{"formula": "RbKMg₂BiSb", "sg": "Pmm2, #25", "xc": "SevenNet-0 (machine-learned potential)", "conventional cell volume [Å³]": 214.1, "number of atoms in the cell": 6}
{"formula": "BaGe", "sg": "Cmcm", "xc": "PBE+D3", "conventional cell volume [Å³]": 260.4, "number of formula units Z": 4, "volume per atom [Å³]": 32.55}
{"formula": "Sr₂Pd₄Ge₃Sb", "sg": "P4̄m2, #115", "xc": "r2SCAN meta-GGA", "conventional cell volume (Z = 1) [Å³]": 207.1}
{"formula": "Mn₂HF₃", "sg": "P2₁/c, #14", "xc": "r2SCAN meta-GGA", "conventional cell volume [Å³]": 296.9, "number of formula units Z": 4, "volume per atom [Å³]": 12.37}
{"formula": "Mg4Ni", "sg": "Ibam", "xc": "r2SCAN meta-GGA", "conventional cell volume (Z = 4) [Å³]": 390.2}
{"formula": "BaZnIn intermetallic", "sg": "C2/m, #12", "xc": "r2SCAN meta-GGA", "conventional cell volume (Z = 4) [Å³]": 353.5}
{"formula": "FeI3Br4", "sg": "Imm2", "xc": "r2SCAN+U+rVV10", "conventional cell volume (16 atoms) [Å³]": 638.6, "volume per atom [Å³]": 39.91}
{"formula": "HgGaAlSiAs₄", "sg": "P4̄2₁m, #113", "xc": "HSE06 hybrid DFT", "conventional cell volume [Å³]": 374.4, "number of atoms in the cell": 16, "volume per atom [Å³]": 23.40}
{"formula": "V2CN", "sg": "R-3m", "xc": "GFN1-xTB (tight binding)", "conventional cell volume (hexagonal axes, Z = 3) [Å³]": 102.3}
{"formula": "Tl₃Tb₂HoTe₆ (thallium terbium holmium telluride)", "sg": "C2/m, #12", "xc": "r2SCAN+rVV10", "conventional cell volume [Å³]": 815.8, "number of atoms in the cell": 24, "volume per atom [Å³]": 33.99}
{"formula": "CuCd₂ScTe₄ (copper cadmium scandium telluride)", "sg": "Aem2, #39", "xc": "r2SCAN meta-GGA", "conventional cell volume [Å³]": 1050, "number of atoms in the cell": 32}
{"formula": "LiICl₂", "sg": "P6₃/mmc, #194", "xc": "PET-OMAD-S (machine-learned potential)", "conventional cell volume (8 atoms) [Å³]": 205.1}
{"formula": "Y8InSb3Te4", "sg": "R-3m", "xc": "MACE-MPA-0 (machine-learned potential)", "conventional cell volume (hexagonal axes, 48 atoms) [Å³]": 1438}
{"formula": "SrAu₂Zn intermetallic", "sg": "R3̄m, #166", "xc": "r2SCAN meta-GGA", "conventional cell volume (hexagonal axes) [Å³]": 280.9, "number of atoms in the cell": 12}
{"formula": "MnTlAs (manganese thallium arsenide)", "sg": "P4/nmm, #129", "xc": "r2SCAN meta-GGA", "conventional cell volume [Å³]": 147.1, "number of atoms in the cell": 6}
{"formula": "Hf₃Ta₂Ge₃C", "sg": "I4̄2m, #121", "xc": "r2SCAN meta-GGA", "conventional cell volume (36 atoms) [Å³]": 607.3, "volume per atom [Å³]": 16.87}
{"formula": "Na₂AgI₃ (sodium silver iodide)", "sg": "P3̄m1, #164", "xc": "MACE-MPA-0 (machine-learned potential)", "conventional cell volume (6 atoms) [Å³]": 196.6}
{"formula": "Ba₂LaPdO₆ (barium lanthanum palladium oxide)", "sg": "Fm3̄m, #225", "xc": "r2SCAN meta-GGA", "conventional cell volume (Z = 4) [Å³]": 627.5}
{"formula": "Ba₂Ca₂SnTe₅ (barium calcium tin telluride)", "sg": "C2, #5", "xc": "HSE06 hybrid DFT", "conventional cell volume (20 atoms) [Å³]": 748.0}
{"formula": "CSi₃O₈", "sg": "P3m1, #156", "xc": "DFT (PBEsol)", "conventional cell volume [Å³]": 181.9, "number of atoms in the cell": 12}
{"formula": "CuCd₂AlS₄ (copper cadmium aluminum sulfide)", "sg": "I4̄, #82", "xc": "r2SCAN meta-GGA", "conventional cell volume (Z = 2) [Å³]": 345.0, "volume per atom [Å³]": 21.56}
{"formula": "L12 Pt₃In", "xc": "DFT (PBEsol)", "conventional cell volume (Z = 1) [Å³]": 63.65, "volume per atom [Å³]": 15.91}
{"formula": "HfZr₃Se₈ (hafnium zirconium selenide)", "sg": "P4̄m2, #115", "xc": "SevenNet-l3i5+D3(BJ) (machine-learned potential)", "conventional cell volume [Å³]": 283.3, "number of formula units Z": 1, "volume per atom [Å³]": 23.61}
{"formula": "BaGa₂Te₄ (barium gallium telluride)", "sg": "Cccm, #66", "xc": "DFT (PBEsol)", "conventional cell volume [Å³]": 948.9, "number of atoms in the cell": 28}
{"formula": "Sc₂(CN₂)₃", "sg": "C2/m, #12", "xc": "DFT (PBE)", "conventional cell volume [Å³]": 305.4, "number of atoms in the cell": 22, "volume per atom [Å³]": 13.88}
{"formula": "MgCdZn2O4", "sg": "Amm2", "xc": "DFT (PBE)", "conventional cell volume [Å³]": 224.4, "number of atoms in the cell": 16}
{"formula": "GaAlS₃ (gallium aluminum sulfide)", "sg": "Cmc2₁, #36", "xc": "rVV10", "conventional cell volume (20 atoms) [Å³]": 403.1}
{"formula": "Cs₂LiCoC₆N₆", "sg": "Fm3̄m, #225", "xc": "PET-OMat-S (machine-learned potential)", "conventional cell volume (Z = 4) [Å³]": 1190}
{"formula": "In₈P₅As₃", "sg": "Pm, #6", "xc": "DFT (PBE)", "conventional cell volume (16 atoms) [Å³]": 441.3}
{"formula": "WZrC₂ (tungsten zirconium carbide)", "sg": "R3̄m, #166", "xc": "HISS+SOC", "conventional cell volume (hexagonal axes) [Å³]": 134.5, "number of atoms in the cell": 12}
{"formula": "Hf₃SSe₅", "sg": "P31m, #157", "xc": "rVV10", "conventional cell volume [Å³]": 228.0, "number of atoms in the cell": 9, "volume per atom [Å³]": 25.33}
{"formula": "TaRuIrCo intermetallic", "sg": "Pmmm, #47", "xc": "DFT-LDA", "conventional cell volume (4 atoms) [Å³]": 53.23}